Simulation summary

r2SCAN+rVV10 gives Li3Tl3CdBr8 in R-3m a me* of 0.43 mₑ. r²SCAN gives calcite-type indium borate in R-3c a me* of 0.45 mₑ. HSE06 predicts that orthorhombic Rb3IO5 in Cmcm has a computed bandgap energy of 3.90 eV. r²SCAN gives orthorhombic Pd2Ca3Ge3 in Cmcm an imaginary part of the interband dielectric function at 0.5 eV of 42, an imaginary part of the interband dielectric function at 0.75 eV of 30, an imaginary part of the interband dielectric function at 1 eV of 30, an imaginary part of the interband dielectric function at 1.25 eV of 17, an imaginary part of the interband dielectric function at 1.5 eV of 11 and an imaginary part of the interband dielectric function at 2 eV of 14.